DFT results

Nb3AsS3 (space group P6_3/m) by r2SCAN+rVV10 => net magnetic moment 0.00 μB/formula unit
SrFe2P2 (space group I4/mmm) by DFT (PBE) => net magnetic moment 0.00 μB/formula unit
NiCo2SnO6 (space group Pc) by r2SCAN+U+rVV10 => net magnetic moment 0.00 μB/formula unit
InHfPSe6 (space group C2/m) by r2SCAN+rVV10 => net magnetic moment 0.00 μB/formula unit
TaNb (space group Pm-3m) by DFT (r2SCAN) => net magnetic moment 0.00 μB/formula unit
Sn3SbP4 (space group Pm-3m) by DFT (r2SCAN) => net magnetic moment 0.00 μB/formula unit
Ba2GdInSe5 (space group Cmc2_1) by DFT (r2SCAN) (remark: in its own antiferromagnetic order) => net magnetic moment 0.00 μB/formula unit
Er3GaS6 (space group Cmc2_1) by DFT (r2SCAN) (remark: 4f moments left out) => net magnetic moment 0.00 μB/formula unit